Simulation summary

compound & symmetry & method & remark & highest zone-center phonon frequency [cm⁻¹] \\
\hline
SrCrVO$_{5}$ & No. 15 & r2SCAN+U & without LO-TO splitting & 878 \\